Simulation summary

According to r²SCAN, PdIn in Pm-3m has a unit cell volume (Z = 1) of 34.85 Å³.

According to r2SCAN+rVV10, ZrMoSeTe3 in P3m1 has a cell volume V (Z = 1) of 162.0 Å³.

At the mBEEF level, the molybdenum manganese silicide MoMn2Si in Fm-3m shows a conventional cell volume (16 atoms) of 184.9 Å³.

According to PBE, the hafnium vanadium oxide HfVO4 in P-4m2 has a cell volume V (6 atoms) of 62.47 Å³.